Computed values

Within r²SCAN, CdHg5S5Se (space group Pm) (remark: doubtful: it includes the strain energy of another functional's geometry) is found to have an energy of mixing ΔE_mix (reference states: CdHg5S6 and CdHg5Se6, both in space group Pm) of 7.204 meV atom⁻¹.